CuIn2Se4 (I-4) by r2SCAN+rVV10 -> field gradient Vzz (Cu) 0.85 ×10²¹ V/m², field gradient's asymmetry (Cu) 0.00, quadrupole coupling size (Cu) 4.54 MHz, highest NQR line (Cu) 2.27 MHz, field gradient Vzz (Se) -15.4 ×10²¹ V/m², field gradient's asymmetry (Se) 0.34
Mg2In2Se4S (P-3m1), (0001) surface plane by DFT (r2SCAN) -> surface energy 0.03 J/m2
Pt8Al2Si (C2/m) by DFT (r2SCAN) -> colour CIELAB (L*) 80, colour CIELAB (a*) -1, colour CIELAB (b*) 4, colour CIELAB (C*) 4
a-Sb58Te42 by r2SCAN+rVV10 (remark: a learned potential made the glass) -> harmonic heat capacity (100 K) 0.170 J/(g K), harmonic heat capacity (150 K) 0.186 J/(g K), harmonic heat capacity (200 K) 0.192 J/(g K), harmonic heat capacity (250 K) 0.195 J/(g K), harmonic heat capacity (300 K) 0.197 J/(g K), harmonic heat capacity (400 K) 0.198 J/(g K)
FeCo3Ni3 (P63/m) by EAM (force field) (remark: without LO-TO splitting) -> top optical phonon 310 cm-1
HfZr2N (C2) by DFT (PBEsol) -> lowest optical phonon at the zone centre (negative if imaginary) 84.98 cm⁻¹
cubic Ge(110) covered by cubic Cu3NbS4(110) by r2SCAN+rVV10 -> shortest distance across 2.35 Å
WNiB (C2/m), (001) surface plane, nonmagnetic calculation by DFT (r2SCAN) -> work function 4.68 eV
Mg2Si3O8 (C2/m), (110) surface, 14.2 Å film by DFT (PBEsol) -> surface electron affinity 2.87 eV
Ba2GeTe2S2 (P21/m) by r2SCAN+SOC (remark: The undoped crystal's own electrons and holes change the coefficient by 10 μV/K or more up to 10¹⁸ per cm³ at 900 K, and the second set's often at heavier doping and lower temperature too. Those values hang on the gap, and on giving electrons and holes the same relaxation time. r2SCAN usually makes a gap too narrow. HSE06 gives these bands a gap of 1.49 eV) -> undoped carriers of each sign (600 K) 1.4e+15 per cm³, undoped carriers of each sign (900 K) 9.8e+16 per cm³
Eu(BH4)3 (Fm-3c) by DFT (r2SCAN) -> field gradient Vzz (B) -0.26 ×10²¹ V/m², field gradient's asymmetry (B) 0.88, quadrupole coupling size (B) 0.253 MHz, highest NQR line (B) 0.142 MHz, field gradient Vzz (H) 1.75 ×10²¹ V/m², field gradient's asymmetry (H) 0.19
Nb4SnC2P (P-6m2), (11-20) surface plane, 6.5 Å thick by DFT (r2SCAN) -> surface energy 2.30 J/m2